[r²SCAN] YFe2Si2 [I4/mmm]: magnetic ordering (Curie) temperature = 989 K, molecular-field ordering temperature = 1610 K, T_CW = 1610 K, spin-wave bandwidth = 711 meV
[r²SCAN+U] MnCr3O8 [Cmc21]: magnetic ordering (Curie) temperature = 241 K, molecular-field ordering temperature = 374 K, T_CW = 350 K, spin-wave bandwidth = 155 meV, spin wave stiffness D = 118 meV Å², exchange stiffness parameter = 3.4 pJ/m
[r²SCAN] V6FeCo [P4/mmm]: magnetic ordering (Curie) temperature = 443 K, T_CW = -1220 K
[r²SCAN] RbCaFe2Cl8 [C2/m]: magnetic ordering (Curie) temperature = 7.1 K, molecular-field ordering temperature = 12 K, T_CW = 12 K